DFT results

r²SCAN predicts that La2Mg4RuPt (space group Amm2, #38) has a shortest La–Ru bond length of 2.39 Å, a shortest Mg–Ru bond length of 2.75 Å, a shortest Mg–Pt bond length of 2.77 Å and a shortest La–Pt bond length of 2.90 Å.